Simulation summary

Task: estimate the revTPSS result for Y3Ag2Ir (P-3m1, No. 164) (remark: doubtful: it includes the strain energy of another functional's geometry).
Answer: YIr–YAg mixing energy (Pm-3m endmembers as reference) -28.24 meV atom⁻¹